Simulation summary

crystal & space group & method & result \\
\hline
CaGeF6 & R-3, no. 148 & DFT-r2SCAN & unit cell volume (hexagonal axes) 343.7 Å³; number of formula units Z 3; volume per atom 14.32 Å³ \\
NaMnSi2O6 & C2/c, no. 15 & DFT-r2SCAN & unit cell volume (40 atoms) 424.4 Å³; volume per atom 10.61 Å³ \\
ordered Hf2.5Zr0.5Cu5 & I4mm, no. 107 & MACE-MPA-0 (machine-learned potential) & unit cell volume (32 atoms) 502.9 Å³; volume per atom 15.71 Å³ \\
HfSn2GeO8 & P2/m & MACE-MPA-0+D3(BJ) (machine-learned potential) & unit cell volume 140.6 Å³; number of atoms in the cell 12; volume per atom 11.71 Å³ \\
Mg6AgGa2 & P-62m, no. 189 & DFT-PBEsol & unit cell volume 175.1 Å³; number of atoms in the cell 9 \\
TaMo3C2N2 & P-6m2, no. 187 & DFT-r2SCAN & unit cell volume 83.24 Å³; number of formula units Z 1 \\
Sr5Fe2BiO10 & I4/mmm, no. 139 & PBE+U & unit cell volume 530.6 Å³; number of atoms in the cell 36 \\
MnVO4 & Imma & DFT-HSE06 & unit cell volume (Z = 4) 256.3 Å³ \\
Ru4NiAl3 & P4/mmm, no. 123 & DFT-PBEsol & unit cell volume 102.9 Å³; number of formula units Z 1 \\
Na2InLaIBr5 & P1 & DFT (LDA) & unit cell volume 330.2 Å³; number of formula units Z 1; volume per atom 33.02 Å³ \\
ordered Ba0.5Sr0.5TiO3 & Fm-3m, no. 225 & DFT-PBE & unit cell volume (40 atoms) 510.6 Å³ \\
CdTe2 & Cc, no. 9 & r2SCAN+rVV10 & unit cell volume 836.6 Å³; number of formula units Z 8 \\
RbCuF6 & R-3, no. 148 & PBEsol+D3(BJ) & unit cell volume (hexagonal axes, Z = 3) 334.1 Å³; volume per atom 13.92 Å³ \\
cesium cyanide & R3m, no. 160 & PET-OMat-S (machine-learned potential) & unit cell volume (hexagonal axes, 9 atoms) 239.0 Å³; volume per atom 26.55 Å³ \\
cadmium diarsenide & P2_1/c, no. 14 & DFT-PBEsol & unit cell volume (Z = 8) 651.7 Å³ \\
tetragonal Bi2Pd & - & optB88-vdW & unit cell volume (Z = 2) 160.4 Å³; volume per atom 26.73 Å³ \\
MnZrO3 & P6_3cm, no. 185 & r2SCAN+U & unit cell volume (30 atoms) 366.6 Å³ \\
Co5Ni3Ru2 & Amm2, no. 38 & DFT-PBEsol & unit cell volume (20 atoms) 220.4 Å³ \\
MgV6O5F19 & P1, no. 1 & r2SCAN+U+rVV10 & unit cell volume (31 atoms) 383.8 Å³ \\
AgNiPd3Sn & R3m, no. 160 & DFT-r2SCAN & unit cell volume (hexagonal axes, Z = 3) 291.1 Å³; volume per atom 16.17 Å³ \\
B2 TiOs & Pm-3m, no. 221 & DFT-r2SCAN & unit cell volume (Z = 1) 29.34 Å³ \\
tantalum pentabromide & C2/m, no. 12 & r2SCAN+rVV10 & unit cell volume 2218 Å³; number of formula units Z 12 \\
LiAs3O4Cl2 & Pc & r2SCAN+rVV10 & unit cell volume (40 atoms) 641.6 Å³ \\
Sc2Pt8P & P4/mmm, no. 123 & OFR2 & unit cell volume 170.2 Å³; number of atoms in the cell 11 \\
Ca3Ga2O5Cl2 & I4/mmm, no. 139 & PBE+D3(BJ) & unit cell volume (Z = 2) 339.4 Å³ \\
monoclinic gallium(III) sulfide & Cc, no. 9 & r2SCAN+D4 & unit cell volume 429.2 Å³; number of formula units Z 4; volume per atom 21.46 Å³ \\
HfTi3O8 & P3m1, no. 156 & MACE-MPA-0 (machine-learned potential) & unit cell volume 315.8 Å³; number of formula units Z 1 \\
GaNbOCl5 & P-1, no. 2 & r2SCAN+D4 & unit cell volume 438.2 Å³; number of formula units Z 2 \\
ZnN2F2 & P-3m1, no. 164 & r2SCAN+rVV10 & unit cell volume (Z = 1) 67.95 Å³; volume per atom 13.59 Å³ \\
Ta2CoAl3 & R-3m, no. 166 & DFT-PBEsol & unit cell volume (hexagonal axes, Z = 3) 259.1 Å³ \\
MnRu3 & Pmmn & DFT-r2SCAN & unit cell volume (Z = 2) 107.3 Å³ \\
RuZnP & P4/nmm & DFT-r2SCAN & unit cell volume 87.54 Å³; number of formula units Z 2 \\